Calculated properties

Formula; Symmetry; Functional; Unit cell volume [Å³]; Number of atoms in the cell
CsKPdO₂; C2/m, monoclinic; DFT (LDA); 344.6; 20